wurtzite ZnSe (P63mc, no. 186) by rSCAN -> unit cell volume 91.01 Å³, number of formula units Z 2
Cu2CdSnSe2Te2 (Fmm2, no. 42) by LDA -> unit cell volume 837.6 Å³, number of formula units Z 4
HgGe (R-3m, no. 166) by r²SCAN+rVV10 -> unit cell volume (hexagonal axes) 342.5 Å³, number of atoms in the cell 12
AgAl5Se8 (P-42m) by r²SCAN+rVV10 -> unit cell volume 342.9 Å³, number of formula units Z 1, volume per atom 24.49 Å³